DFT results

At the r²SCAN level, NiVP$_2$ in No. 194 shows a volume of the unit cell of 102.6 Å³ and a number of atoms in the cell of 8.
According to SevenNet-0 (machine-learned potential), MgAl$_2$O$_4$ in No. 74 has a conventional cell volume (Z = 4) of 268.1 Å³ and a volume per atom of 9.576 Å³.
At the r2SCAN+rVV10 level, Na$_4$TeI$_2$ in No. 139 shows a volume of the conventional unit cell (Z = 2) of 464.9 Å³ and a volume per atom of 33.21 Å³.
According to rSCAN, AlGaP2 in P-4m2 has a volume of the conventional unit cell (4 atoms) of 82.05 Å³.
According to Tersoff (force field), 24R-SiC has a cell volume (hexagonal axes) of 497.1 Å³ and a number of formula units Z of 24.
According to r²SCAN, La$_3$YN$_4$ in No. 221 has a conventional cell volume (Z = 1) of 141.9 Å³.
At the GGA-PBE level, Hf$_2$W$_5$N$_7$ in No. 12 shows a cell volume V of 301.4 Å³ and a number of atoms in the cell of 28.
According to r²SCAN, MgSnO$_3$ in No. 127 has a cell volume of 118.0 Å³ and a number of formula units Z of 2.
At the optB86b-vdW level, Sn$_2$Sb$_2$Po$_5$ in No. 164 shows a unit cell volume (9 atoms) of 310.1 Å³.
According to GGA-PBEsol, CoPdNiSi$_6$ in No. 44 has a volume of the unit cell (18 atoms) of 245.4 Å³ and a volume per atom of 13.63 Å³.
According to r2SCAN+U, CoMoF$_6$ in No. 148 has a unit cell volume (hexagonal axes) of 319.9 Å³ and a number of formula units Z of 3.
According to r²SCAN, cuprite Cu$_2$O has a volume of the unit cell of 76.53 Å³, a number of atoms in the cell of 6 and a volume per atom of 12.75 Å³.
According to r²SCAN, WCr$_3$B$_2$ in No. 42 has a volume of the conventional unit cell (Z = 4) of 244.6 Å³ and a volume per atom of 10.19 Å³.
At the GGA-PBEsol level, TaNbO$_5$ in No. 107 shows a unit cell volume (14 atoms) of 262.3 Å³.
According to LDA, RbKScSbTe$_4$ in No. 10 has a unit-cell volume (8 atoms) of 263.9 Å³ and a volume per atom of 32.99 Å³.
At the r²SCAN level, Hf$_2$CrMn$_2$Fe in No. 12 (remark: doubtful) shows a volume of the conventional unit cell (Z = 2) of 182.5 Å³.